Simulation summary

crystal & symmetry & functional & result \\
\hline
NbV2P & P42/n & r²SCAN & volume of the conventional unit cell 451.2 Å³; number of formula units Z 8 \\
Cd4HgSe5 & I-4m2 & r²SCAN & unit cell volume 579.8 Å³; number of formula units Z 2 \\